First-principles data

CsRb2KBr4 (P2/m); r2SCAN+rVV10; mean Bader basin volume V_Bader of Cs 39.1 Å³; mean Bader basin volume V_Bader of Rb 29.8 Å³; mean Bader basin volume V_Bader of K 23.8 Å³; mean Bader basin volume V_Bader of Br 49.0 Å³
Ti2VPt5 (#72); r2SCAN meta-GGA; density of states at the Fermi level with spin-orbit coupling 0.68 per eV per atom; E_coh (SOC) 5.83 eV atom⁻¹
RbGdMgSe3 (Cmcm); r2SCAN+rVV10; E above hull 40 meV/atom; atomization energy per atom 4.30 eV atom⁻¹; mass density 4.69 g/cc
LaSi3N5 (#19), evaluated at temperature T = 300 K; r2SCAN meta-GGA; third- to second-order force ratio F3/F2 in percent at classical thermal displacements 12; percent of heat-carrying phonon scattering due to four-phonon processes 5; coherence contribution to lattice thermal conductivity in percent 7